Computed values

- zirconium nitride fluoride (No. 14): Boltzmann equation in r²SCAN share of the lattice thermal conductivity that is tunnelling between modes at 300 K by the Boltzmann equation in r2SCAN 6.93 %, ratio of the best direction's lattice thermal conductivity to the worst's at 300 K by the Boltzmann equation in r2SCAN 2.02, lattice thermal conductivity in its worst direction at 300 K by the Boltzmann equation in r2SCAN 4.56 W/(m K), mean width of the phonons, as a share of their frequency, at 300 K by the Boltzmann equation in r2SCAN 2.22 %, mean lattice thermal conductivity at 300 K by the Boltzmann equation in r2SCAN 7.06 W/(m K), mean lattice thermal conductivity in r2SCAN at 300 K in grains of 20 nm 4.41 W/(m K)
- ZnAl2GeSb4 (No. 31): Boltzmann equation in r²SCAN+rVV10 share of the lattice thermal conductivity that is tunnelling between modes at 300 K by the Boltzmann equation in r2SCAN 0.39 %, ratio of the best direction's lattice thermal conductivity to the worst's at 300 K by the Boltzmann equation in r2SCAN 1.08, lattice thermal conductivity in its worst direction at 300 K by the Boltzmann equation in r2SCAN 21.58 W/(m K), mean width of the phonons, as a share of their frequency, at 300 K by the Boltzmann equation in r2SCAN 0.58 %, mean lattice thermal conductivity in r2SCAN with dispersion forces at 300 K 22.4 W/(m K)